Simulation summary

At the r²SCAN+rVV10 level, CaInNpCl<sub>6</sub> in P-31c shows a unit cell volume (18 atoms) of 572.6 Å³. According to PET-OMAD-S (machine-learned potential), Cu<sub>4</sub>Zr<sub>2</sub>Te<sub>5</sub>S in Cm has a volume of the conventional unit cell (24 atoms) of 560.6 Å³. At the PBEsol level, pyrite-type palladium dinitride shows a unit-cell volume of 114.0 Å³ and a number of atoms in the cell of 12. At the PET-MAD-S 1.6 (machine-learned potential) level, Cs<sub>2</sub>PbO<sub>3</sub> in Cmc2<sub>1</sub> (remark: doubtful) shows a volume of the conventional unit cell (Z = 4) of 543.4 Å³. At the PBE level, Bi2Sb2Te5Se in Cm shows a unit cell volume of 694.6 Å³, a number of formula units Z of 2 and a volume per atom of 34.73 Å³. At the vdW-DF2 level, MoSi2-type Zr<sub>2</sub>Pd in I4/mmm shows a conventional cell volume (6 atoms) of 128.9 Å³. According to PBE, PdPt<sub>3</sub> in I4/mmm has a cell volume of 124.1 Å³ and a number of atoms in the cell of 8. At the HSE06 level, ilmenite-type ZnTiO3 in R-3 shows a volume of the conventional unit cell (hexagonal axes) of 309.4 Å³, a number of formula units Z of 6 and a volume per atom of 10.31 Å³. According to PET-OMat-S+D3(BJ) (machine-learned potential), BaPb2P2 in P-3m1 has a cell volume V of 149.9 Å³, a number of formula units Z of 1 and a volume per atom of 29.98 Å³. According to r2SCAN, Mg<sub>2</sub>NBr in R-3m has a cell volume V (hexagonal axes, 12 atoms) of 182.9 Å³. At the PBEsol level, LiLaNi in Pnma shows a unit cell volume (12 atoms) of 234.6 Å³. According to CHGNet 0.3.0 (machine-learned potential), La4B2N5 in C2/m has a volume of the unit cell of 333.6 Å³, a number of atoms in the cell of 22 and a volume per atom of 15.16 Å³. At the PBEsol level, Ni<sub>5</sub>Ge in P-1 shows a volume of the unit cell (Z = 1) of 64.45 Å³ and a volume per atom of 10.74 Å³. At the SevenNet-0 (machine-learned potential) level, CuAl2-type AgIn<sub>2</sub> shows a volume of the conventional unit cell of 282.8 Å³ and a number of formula units Z of 4. At the PBE level, MgCd<sub>3</sub>Se<sub>2</sub>Te<sub>2</sub> in P3m1 shows a unit cell volume of 257.6 Å³ and a number of formula units Z of 1. At the LDA level, Ge<sub>3</sub>Sn<sub>3</sub>Se<sub>2</sub>Te<sub>4</sub> in C2/m shows a cell volume V (Z = 2) of 633.3 Å³.